First-principles data

Cs2LiFeBr6 [Fm-3m] / r2SCAN+U+rVV10 / total magnetization per formula unit: 0.00 μ_B
Pd6Se (palladium selenide) [No. 62] / r2SCAN+rVV10 / magnetic moment per formula unit: 0.00 μB
Mg3VO4 (magnesium vanadium oxide) [No. 65] / WC / total spin moment: 0.00 μB/formula unit
NdCr19O48 (neodymium chromium oxide) [No. 146] / r2SCAN+U (remark: 4f moments left out; the magnetic order is undecided) / net moment: 3.00 μB/formula unit
intermetallic Mn2Fe3Sn3 [No. 47] / rMS-RPBEl (remark: another spin order may be lower) / M_tot: 14.25 μB per formula unit
Tl2BaTe2 (thallium barium telluride) [No. 166] / optB86b-vdW / total magnetic moment: 0.00 μB per formula unit
Na2HgMoF4 (sodium mercury molybdenum fluoride) [No. 139] / HSE / magnetic moment: 0.00 μB/formula unit
Ca2TiF6 (calcium titanium fluoride) [No. 164] / r2SCAN+U (remark: the magnetic order is undecided) / magnetic moment: 0.00 μB/formula unit
Y8NiIn3 [P63mc] / r²SCAN / total magnetic moment per formula unit: 0.00 μB
In2SeS [No. 160] / r²SCAN / net magnetic moment: 0.00 μB/formula unit
intermetallic Mn2NiPd7 [No. 65] / GGA-PBE / total spin moment per formula unit: 10.34 μB
TlNbO3 (thallium niobate) [No. 99] / r2SCAN+rVV10 / total magnetization per formula unit: 0.00 μ_B